First-principles data

| crystal | space group | theory | remark | net magnetic moment [μB per formula unit] |
|---|---|---|---|---|
| LiCaFeF₆ | P3̄1c | r2SCAN meta-GGA | other calculations of this phase find no net moment | 5.00 |
| BaAlSn₃ | P3̄ | r2SCAN meta-GGA | - | 0.00 |
| VWCu2 | I4/mmm | r2SCAN meta-GGA | - | 0.00 |
| Pb₂V₃O₉ | P1 | r²SCAN+U | the magnetic order is undecided | 1.00 |
| NiPd3 | Cmmm | WC | another spin order may be lower | 1.60 |
| CsNb₄Cl₁₁ | Pmma | r²SCAN+rVV10 | - | 0.00 |
| K₂Cd(N₃)₄ | C2/m | r2SCAN meta-GGA | - | 0.00 |
| CrRu2Ga2 | I4/mmm | HSE06 hybrid DFT | another spin order may be lower | 2.29 |
| BaIrTe₃ | C2/c | r2SCAN meta-GGA | - | 0.00 |
| NbPt₃Si | P4/mbm | r2SCAN meta-GGA | - | 0.00 |
| RbBaSbO₄ | P2₁2₁2₁ | r2SCAN meta-GGA | - | 0.00 |
| LaCuSiTe4 | P32 | r²SCAN+rVV10 | - | 0.00 |
| Bi2PdHfO6 | R-3m | r²SCAN+rVV10 | the magnetic order is undecided | 0.00 |
| Co₂Ru₅ | P6̄ | r2SCAN meta-GGA | - | 0.00 |
| TmZr₅ | P6̄2m | r2SCAN meta-GGA | 4f moments left out | 0.00 |
| AgFeCl₅ | C2/c | r²SCAN+rVV10 | - | 0.00 |
| TaVSe5 | I4mm | HSE06 hybrid DFT | another spin order may be lower | 1.04 |
| CsLaZnTe₃ | Cmcm | HSEsol | - | 0.00 |
| barium hexafluoroiridate(IV) | R3̄ | r2SCAN meta-GGA | the magnetic order is undecided | 1.00 |
| YZr₃₆Ni₁₁N₁₂ | Pmm2 | r2SCAN meta-GGA | - | 0.00 |
| Ca3Al2P4 | C2/c | r2SCAN meta-GGA | - | 0.00 |
| calcium magnesium silicide | Pnma | r2SCAN meta-GGA | - | 0.00 |
| Ba₃La₈EuF₃₂ | P1 | PBE0 | the magnetic order is undecided | 7.00 |
| Ti₆Co₁₆Si₇ | R3̄m | r2SCAN meta-GGA | the magnetic order is undecided | 18.72 |
| NdAg3Te3 | R-3 | r²SCAN+rVV10 | 4f moments left out | 0.00 |
| AuBO₂ | R3̄c | r2SCAN meta-GGA | - | 0.00 |
| CoPtNi6 | Fm-3m | r2SCAN meta-GGA | another spin order may be lower | 6.12 |
| NaZr₂B₅ | R3̄m | r²SCAN+rVV10 | - | 0.00 |
| ZrGeTe₃ | Pnma | HSE06+D3 | - | 0.00 |
| CoVF₅ | C2/c | r2SCAN meta-GGA | another spin order may be lower | 1.00 |
| Bi₂PN | P2₁ | r²SCAN+rVV10 | - | 0.00 |
| NiSc₂SiO₆ | R3̄ | HSE06 hybrid DFT | another spin order may be lower | 2.0 |